We ran MACE-MPA-0 (machine-learned potential) on V₃InN (No. 63) and found that its cell volume is 268.0 Å³, its number of atoms in the cell is 20 and its volume per atom is 13.40 Å³.
When Rh₄Pt (No. 87) is calculated with DFT-PBEsol, the cell volume V is 138.0 Å³, the number of formula units Z is 2 and the volume per atom is 13.80 Å³.
When tantalum trialuminide (No. 123) is calculated with WC, the volume of the unit cell (Z = 1) is 65.84 Å³.
We ran r2SCAN+D4 on C₇Cl₉N (No. 43) and found that its cell volume V is 2838 Å³, its number of formula units Z is 8 and its volume per atom is 20.87 Å³.
We ran HSE06+D3 on La5O2NS4 (C2/m) and found that its unit cell volume is 1012 Å³ and its number of atoms in the cell is 48.
When HfNb₃AuIn (No. 1) is calculated with DFT-PBEsol, the unit cell volume (Z = 2) is 220.7 Å³.
We ran r2SCAN+rVV10 on KZnAsTe₃ (No. 11) and found that its volume of the unit cell is 380.3 Å³ and its number of atoms in the cell is 12.
When kagome LuMn₆Sn₆ (No. 191) is calculated with PET-OMat-S (machine-learned potential), the unit cell volume (Z = 1) is 230.9 Å³ and the volume per atom is 17.76 Å³.
We ran DFT-PBEsol on Y3C2 (R-3m) and found that its volume of the conventional unit cell (hexagonal axes) is 309.7 Å³ and its number of atoms in the cell is 15.
When Na₂MgSb₂ (No. 127) is calculated with DFT-r2SCAN, the volume of the conventional unit cell (10 atoms) is 280.4 Å³ and the volume per atom is 28.04 Å³.
When TlLaCdSe3 (Cmcm) is calculated with r2SCAN+rVV10, the unit-cell volume (24 atoms) is 713.0 Å³.
When Li₇Cu (No. 12) is calculated with DFT-r2SCAN, the volume of the unit cell (Z = 2) is 291.6 Å³.